Q: What does AMSET without the carriers' screening of phonons (r2SCAN's bands fitted to HSE06's, with spin-orbit coupling) give for the cesium palladium carbide Cs2PdC2 in P-3m1, #164 (temperature: 600, bands: hse06, carriers: electrons, doping: 19)?
A: The AMSET thermopower at n = 10¹⁹ cm⁻³ and T = 600 K is -448 μV K⁻¹, the AMSET power factor at 600 K and optimal electron doping is 6.8 μW/(cm K²), the peak n-type thermoelectric power factor S²σ at 600 K along the most favorable axis, from AMSET is 15.7 μW/(cm K²), the n-type power factor anisotropy at 600 K (AMSET, best-axis peak over worst-axis value at the same doping) is 6.5 and the maximum figure of merit zT under electron doping at 600 K using an assumed lattice thermal conductivity is 0.31.